Simulation summary

DFT-PBEsol gives TiV₂C (Cmcm) a cell volume V (16 atoms) of 179.2 Å³ and a volume per atom of 11.20 Å³.